Computed values

compound & space group & system & functional & remark & result \\
\hline
CrVO4-type TiPO4 & - & - & r²SCAN+U shifted to the HSE06 gap & - & refractive index at 589 nm (along a) 1.77; refractive index at 589 nm (along b) 1.91; refractive index at 589 nm (along c) 1.84 \\
Ir5Al & #65 & substitutional silver impurity at the iridium site (Ag_Ir) (site 1 of 3), 1/30 substitution & DFT-r2SCAN & - & lattice constant a 3.844 Å; lattice constant b 11.63 Å; lattice constant c 3.814 Å; mean distance from the doped site to its 12 nearest neighbours 2.772 Å; change in volume per atom 0.609 % \\
Cs2KGaH6 & #225 & - & DFT-r2SCAN & - & energy above hull 47 meV/atom; cohesive energy 2.14 eV/atom; density 3.65 g/cm³ \\
tetragonal NbP(101) on hexagonal Sc2O2S(0001) & - & - & r²SCAN+rVV10 & - & shortest distance across 2.04 Å; interface dipole 0.39 eV \\
V2O3(OH)2 & #12 & - & r²SCAN+U+rVV10 & - & mean phonon frequency (V) 303 cm-1; mean phonon frequency (O) 454 cm-1; mean phonon frequency (H) 1535 cm-1 \\
CdSnSe2 & #2 & neutral cadmium-on-tin antisite (Cd_Sn) (site 2 of 2), 24-atom simulation cell, with respect to the elemental phases & PET-OMat-S+D3(BJ) (machine-learned potential) & - & formation energy -0.07 eV \\
SrCa3Ni & #221 & - & DFT-r2SCAN & - & colour CIELAB (L*) 80; colour CIELAB (a*) 4; colour CIELAB (b*) -4; colour CIELAB (C*) 5 \\
MnGa2Se4 & #111 & - & r²SCAN+rVV10 & - & energy above hull 11 meV/atom; cohesive energy 3.66 eV/atom; density 4.93 g/cm³ \\
Sb43Si19Se28Te10 glass & - & - & r²SCAN+rVV10 & a learned potential made the glass; this method failed its lab check; its conductivities tend to be low & Allen-Feldman thermal conductivity at 300 K 0.135 W/(m K); thermal diffusivity at 300 K 0.108 mm²/s \\
MoRh2Ir & #40 & - & DFT-r2SCAN & - & reflectance (450 nm) 69 %; reflectance (550 nm) 66 %; reflectance (633 nm) 65 %; reflectance (650 nm) 65 % \\
Sr5Bi2OSe & #123 & - & DFT-HSE06 & - & formation energy -1.71 eV/atom \\
Sc2Ru3Ga2 & #12 & - & DFT-r2SCAN & - & formation energy -0.52 eV/atom \\
cubic MgAg(100) on β′-NbRu(101) & - & - & r²SCAN+rVV10 & - & work of separation 2.64 J/m²; shortest distance across 2.72 Å; contact potential -0.33 eV \\
Pd5Cu4Ge2Sb & P3m1 & - & PET-OMat-S (machine-learned potential) & without LO-TO splitting & highest zone-center phonon 219 cm-1 \\
FrAsH & #12 & - & DFT-r2SCAN & - & r2SCAN gap without the coupling 0.76 eV \\
Ag6GeO4(SO4) & #141 & (001) surface, terminated by half a plane of Ag over 2 O & DFT-r2SCAN & - & tensile surface stress averaged over directions -0.8 N/m \\
ordered HfTe0.75Se0.75S0.5 & #156 & temperature: 300, bands: hse06, doping: 20 & r²SCAN's bands fitted to HSE06's (with spin-orbit coupling) & - & band gap of the bands used, in HSE06 with spin-orbit coupling, negative for an overlap 0.26 eV \\
Mo2AlN & #187 & - & rMS-RPBEl & - & density of states within about 0.4 eV of the Fermi level 0.643 states/eV per atom \\
Fe2ZnC & #166 & - & DFT-r2SCAN & - & magnetic moment 0.00 μB/atom \\
ZnSnSbP & #9 & - & DFT-r2SCAN & - & magnetic moment 0.00 μB/atom \\
Fe2Ni5Ga & #69 & - & DFT-r2SCAN & - & plasma frequency 5.36 eV; rms Fermi velocity 4.59 ×10⁵ m/s; resistivity times mean free path 9.85 ×10⁻¹⁶ Ω m²; lowest plasma frequency 4.87 eV; highest plasma frequency 5.74 eV; resistivity times mean free path along best axis 8.24 ×10⁻¹⁶ Ω m² \\
beta-TcCl3 & - & - & PBEsol+U & - & highest polar longitudinal frequency 351 cm-1 \\
anti-CdI2-type Ti2O & - & uniaxially strained by +2% along [1-100], zero transverse strain & DFT (LDA) & - & lowest optical phonon at the zone centre (negative if imaginary) 146.5 cm⁻¹ \\
Rb2NaCaF6 & #225 & - & mBEEF & - & calculated band gap 0.00 eV \\
SrPb2O2F2 & #12 & - & DFT-r2SCAN & - & mean electronic relative permittivity 3.707; long-wavelength refractive index (mean over directions) 1.925 \\
Sc4AlGe7 & I-4m2 & - & DFT-r2SCAN & - & nearest neighbours (Ge–Ge) 2.59 Å; nearest neighbours (Al–Ge) 2.71 Å; nearest neighbours (Sc–Ge) 2.76 Å \\
ordered In1.5Ga0.5O3 & #148 & substitutional magnesium impurity at the gallium site (Mg_Ga), Wyckoff site 3a, x = 0, y = 0, z = 0 & DD-RSH-CAM & further charges may be stable & transition level above valence band (+1/-1) 1.31 eV; transition level below conduction band (+1/-1) 2.78 eV \\
Mg2Ir3Zn & P63/mmc & - & DFT-r2SCAN & - & plasma frequency 2.65 eV; rms Fermi velocity 2.65 ×10⁵ m/s; resistivity times mean free path 20.5 ×10⁻¹⁶ Ω m²; lowest plasma frequency 1.65 eV; highest plasma frequency 3.03 eV; resistivity times mean free path along best axis 16.2 ×10⁻¹⁶ Ω m² \\
Zn3Fe2Al4O12 & #12 & - & r²SCAN+U & - & electron effective mass 23.00 m_e \\
KAgCO3 & Ibca & - & r²SCAN with spin–orbit coupling & - & valence spin splitting 0.00 meV; valence spin splitting coefficient α 0.00 eV Å; conduction spin splitting 0.00 meV; conduction spin splitting coefficient α 0.00 eV Å \\
Sc2NH2 & #164 & - & DFT-r2SCAN & - & density 3.58 g/cm³; energy above competing phases 5 meV/atom; cohesive energy 4.82 eV/atom; states at Fermi level 0.30 per eV per atom \\
Sr3AlTi2O9 & #164 & - & DFT-r2SCAN & - & plasma frequency 1.83 eV; rms Fermi velocity 2.31 ×10⁵ m/s; resistivity times mean free path 37.6 ×10⁻¹⁶ Ω m²; lowest plasma frequency 1.80 eV; highest plasma frequency 1.84 eV; resistivity times mean free path along best axis 37.3 ×10⁻¹⁶ Ω m² \\